We ran r2SCAN with HSE06 band edges on Ni on Cd's site in rock-salt CdS (Fm-3m) and found that its E_ZPL (hole capture, initial charge 0) is 0.65 eV, its Franck–Condon relaxation energy on hole trapping by the 0 charge state is 0.39 eV, its average vibrational quantum for hole capture by a center of charge 0 is 9 meV, its S (Huang–Rhys, lower bound) for h⁺ capture at q = 0 is 44.8 and its classical nonradiative hole-trapping barrier (defect charge 0 before capture) is 0.04 eV.
When the point defect Li_Mg in Mg3TeO6 (No. 148) is calculated with r2SCAN with HSE06 band edges, the E_ZPL (electron capture, initial charge 0) is 3.37 eV, the Franck–Condon shift for electron capture at charge 0 is 1.40 eV, the average phonon energy ⟨ħω⟩ for electron trapping at a defect of charge 0 is 61 meV, the lower bound on the electron–phonon coupling strength (Huang–Rhys S) for electron capture at defect charge 0 is 23.1, the classical NMP barrier (e⁻ capture, initial charge state 0) is 0.70 eV and the emission peak energy for radiative electron capture in charge state 0 is 1.98 eV.
When the point defect Lu_Ge in Lu2Ge2O7 (No. 2) (2i Wyckoff site with reduced coordinates (0.23, 0.94, 0.35)) is calculated with r2SCAN with HSE06 band edges, the E_ZPL (electron capture, initial charge 0) is 3.55 eV, the Franck–Condon shift for electron capture at charge 0 is 1.26 eV, the average phonon energy ⟨ħω⟩ for electron trapping at a defect of charge 0 is 58 meV, the lower bound on the electron–phonon coupling strength (Huang–Rhys S) for electron capture at defect charge 0 is 21.7, the classical NMP barrier (e⁻ capture, initial charge state 0) is 1.05 eV and the emission peak energy for radiative electron capture in charge state 0 is 2.30 eV.
When the point defect I_Se in Ag2PSe3 (No. 19) (crystallographic site 4a located at 0.21, 0.88, 0.74) is calculated with r2SCAN with HSE06 band edges, the E_ZPL (hole capture, initial charge -1) is 0.99 eV, the Franck–Condon relaxation energy on hole trapping by the -1 charge state is 0.24 eV, the average vibrational quantum for hole capture by a center of charge -1 is 19 meV, the S (Huang–Rhys, lower bound) for h⁺ capture at q = -1 is 12.6, the classical nonradiative hole-trapping barrier (defect charge -1 before capture) is 0.58 eV and the emission maximum assuming radiative hole capture by a center of charge -1 is 0.75 eV.
When the point defect Al_Ca in Ca3Al2N4 (No. 15) (crystallographic site 4e, x/a = 0, y/b = 0.1, z/c = 0.25) is calculated with r2SCAN with HSE06 band edges, the E_ZPL (hole capture, initial charge 0) is 2.87 eV, the Franck–Condon relaxation energy on hole trapping by the 0 charge state is 1.00 eV, the average vibrational quantum for hole capture by a center of charge 0 is 54 meV, the S (Huang–Rhys, lower bound) for h⁺ capture at q = 0 is 18.6, the classical nonradiative hole-trapping barrier (defect charge 0 before capture) is 0.88 eV and the emission maximum assuming radiative hole capture by a center of charge 0 is 1.87 eV.
When the point defect La_Hg in CsLiHgS2 (No. 67) is calculated with r2SCAN+rVV10 with HSE06 band edges, the E_ZPL (hole capture, initial charge -1) is 1.99 eV, the Franck–Condon relaxation energy on hole trapping by the -1 charge state is 0.69 eV, the average vibrational quantum for hole capture by a center of charge -1 is 22 meV, the classical nonradiative hole-trapping barrier (defect charge -1 before capture) is 0.61 eV, the emission maximum assuming radiative hole capture by a center of charge -1 is 1.30 eV and the full width at half maximum of the emission band at 300 K for hole capture at charge -1 is 0.46 eV.
When the point defect As_i in InAl2As3 (No. 9) is calculated with r2SCAN+rVV10 with HSE06 band edges (remark: further charges may be stable), the E_ZPL (electron capture, initial charge 0) is 1.18 eV, the Franck–Condon shift for electron capture at charge 0 is 0.54 eV, the emission peak energy for radiative electron capture in charge state 0 is 0.64 eV and the PL FWHM (300 K, electron capture, initial charge 0) is 0.40 eV.
When the point defect N_Te in BaTe3 (No. 113) (crystallographic site 4e, x/a = 0.2, y/b = 0.7, z/c = 0.5) is calculated with r2SCAN+rVV10 with HSE06 band edges, the E_ZPL (electron capture, initial charge 0) is 0.84 eV, the Franck–Condon shift for electron capture at charge 0 is 0.20 eV, the average phonon energy ⟨ħω⟩ for electron trapping at a defect of charge 0 is 39 meV, the classical NMP barrier (e⁻ capture, initial charge state 0) is 0.50 eV, the emission peak energy for radiative electron capture in charge state 0 is 0.64 eV and the PL FWHM (300 K, electron capture, initial charge 0) is 0.26 eV.
We ran r2SCAN+rVV10 with HSE06 band edges on the point defect Ni_As in α-As2Te3 (No. 12) (4i Wyckoff site with reduced coordinates (0.29, 0, 0.86)) and found that its E_ZPL (hole capture, initial charge -1) is 0.42 eV, its Franck–Condon relaxation energy on hole trapping by the -1 charge state is 0.24 eV, its average vibrational quantum for hole capture by a center of charge -1 is 9 meV, its S (Huang–Rhys, lower bound) for h⁺ capture at q = -1 is 25.5 and its classical nonradiative hole-trapping barrier (defect charge -1 before capture) is 0.03 eV.
We ran r2SCAN+rVV10 with HSE06 band edges on the point defect V_S in MgCd2Se2S (No. 36) (remark: further charges may be stable) and found that its E_ZPL (hole capture, initial charge +1) is 1.47 eV, its Franck–Condon relaxation energy on hole trapping by the +1 charge state is 1.13 eV, its average vibrational quantum for hole capture by a center of charge +1 is 13 meV, its S (Huang–Rhys, lower bound) for h⁺ capture at q = +1 is 89.6 and its classical nonradiative hole-trapping barrier (defect charge +1 before capture) is 0.03 eV.
When the point defect F_O in HfO2 (No. 29) (crystallographic site 4a located at 0.13, 0.43, 0.36) is calculated with r2SCAN with HSE06 band edges, the E_ZPL (hole capture, initial charge 0) is 5.41 eV, the Franck–Condon relaxation energy on hole trapping by the 0 charge state is 1.05 eV, the average vibrational quantum for hole capture by a center of charge 0 is 60 meV, the S (Huang–Rhys, lower bound) for h⁺ capture at q = 0 is 17.6, the classical nonradiative hole-trapping barrier (defect charge 0 before capture) is 4.49 eV and the emission maximum assuming radiative hole capture by a center of charge 0 is 4.35 eV.
We ran r2SCAN+rVV10 with HSE06 band edges on the point defect V_S in ordered W0.75Mo0.25S2 (No. 187) (2h site at (1/3, 2/3, 0.44)) and found that its E_ZPL (hole capture, initial charge -1) is 0.82 eV, its Franck–Condon relaxation energy on hole trapping by the -1 charge state is 0.06 eV, its emission maximum assuming radiative hole capture by a center of charge -1 is 0.76 eV and its full width at half maximum of the emission band at 300 K for hole capture at charge -1 is 0.13 eV.